Computed values

PBEsol gives CaAg2Ga (R-3m) a volume of the unit cell (hexagonal axes) of 250.7 Å³ and a number of formula units Z of 3. r2SCAN predicts that NaSr6Nb16O32 (Pmm2) has a volume of the unit cell (55 atoms) of 746.9 Å³.